rigid-ion Morse (force field) gives SrGe2O5 in P-1 (remark: doubtful) a unit-cell volume of 199.1 Å³, a number of atoms in the cell of 16 and a volume per atom of 12.45 Å³.
DFT-HSE06 gives Be2MgH6 in C2 a conventional cell volume of 212.9 Å³ and a number of formula units Z of 2.